{"compound": "C2H6N2O", "space_group": "P21/c", "method": "r2SCAN+rVV10", "cell volume V (Z = 4) [Å³]": 336.6, "volume per atom [Å³]": 7.650}
{"compound": "cubic mercury difluoride", "method": "r²SCAN", "cell volume V (Z = 4) [Å³]": 172.1}
{"compound": "AcRbO₂", "space_group": "R3̄m, no. 166", "method": "HSE", "cell volume V (hexagonal axes, Z = 3) [Å³]": 256.2}
{"compound": "RuMo₂TiN₄", "space_group": "P3̄m1, no. 164", "method": "PET-MAD-S 1.6 (machine-learned potential)", "cell volume V (8 atoms) [Å³]": 78.55}
{"compound": "HfZr3Pt4Al2Bi2", "space_group": "C2", "method": "GGA-PBEsol", "cell volume V [Å³]": 503.2, "number of atoms in the cell": 24}
{"compound": "LuKTe₂", "space_group": "P6₃/mmc, no. 194", "method": "CAM-B3LYP+SOC", "cell volume V (8 atoms) [Å³]": 281.9}
{"compound": "BiTaO4", "space_group": "P-1", "method": "GGA-PBEsol", "cell volume V [Å³]": 322.5, "number of formula units Z": 4, "volume per atom [Å³]": 13.44}
{"compound": "Pt₄YCaSi₄", "space_group": "P4mm, no. 99", "method": "r²SCAN", "cell volume V (Z = 1) [Å³]": 172.7}